Formula	Space group	Theory	Result
K2VPN4	I-4	DFT (r2SCAN)	number of 2p electrons per nitrogen atom in filled states 4.3; nitrogen 2p band centre (filled states only, valence band top at zero) -3.24 eV
C14H10CuN2O8	P-1	r2SCAN+rVV10	number of 2p electrons per carbon atom in filled states 2.4; carbon 2p band centre (filled states only, valence band top at zero) -6.06 eV; number of 2p electrons per oxygen atom in filled states 4.7; oxygen 2p band centre (filled states only, valence band top at zero) -4.00 eV
LaCo4Ge2	P42/mnm	DFT (r2SCAN)	number of 4s electrons per germanium atom in filled states 1.4; centre of gravity of the occupied Ge 4s states with respect to the Fermi energy -9.19 eV; number of 4p electrons per germanium atom in filled states 3.2; centre of gravity of the occupied Ge 4p states with respect to the Fermi energy -3.40 eV
CaNiIn6	P4/mmm	DFT (r2SCAN)	number of 3d electrons per nickel atom in filled states 8.9; centre of gravity of the occupied Ni 3d states with respect to the Fermi energy -1.85 eV; number of 5s electrons per indium atom in filled states 1.1; centre of gravity of the occupied In 5s states with respect to the Fermi energy -5.86 eV; number of 5p electrons per indium atom in filled states 2.2; centre of gravity of the occupied In 5p states with respect to the Fermi energy -3.24 eV
BiVO(PO4)	P-1	r2SCAN+U	number of 6s electrons per bismuth atom in filled states 1.7; bismuth 6s band centre (filled states only, valence band top at zero) -10.77 eV; number of 6p electrons per bismuth atom in filled states 1.4; bismuth 6p band centre (filled states only, valence band top at zero) -6.27 eV; number of 3d electrons per vanadium atom in filled states 3.4; vanadium 3d band centre (filled states only, valence band top at zero) -0.76 eV
Ti5VRu4	P4/mmm	DFT (r2SCAN)	number of 3d electrons per titanium atom in filled states 2.8; centre of gravity of the occupied Ti 3d states with respect to the Fermi energy -2.44 eV; number of 3d electrons per vanadium atom in filled states 3.9; centre of gravity of the occupied V 3d states with respect to the Fermi energy -1.67 eV; number of 4d electrons per ruthenium atom in filled states 7.4; centre of gravity of the occupied Ru 4d states with respect to the Fermi energy -2.99 eV
KY(TeO3)2	Pnma	DFT (r2SCAN)	number of 5p electrons per tellurium atom in filled states 2.0; tellurium 5p band centre (filled states only, valence band top at zero) -4.07 eV; number of 2p electrons per oxygen atom in filled states 5.0; oxygen 2p band centre (filled states only, valence band top at zero) -2.31 eV
MgFe2Al9	P6/mmm	DFT (r2SCAN)	number of 3d electrons per iron atom in filled states 7.2; centre of gravity of the occupied Fe 3d states with respect to the Fermi energy -1.75 eV; number of 3p electrons per aluminum atom in filled states 2.2; centre of gravity of the occupied Al 3p states with respect to the Fermi energy -3.80 eV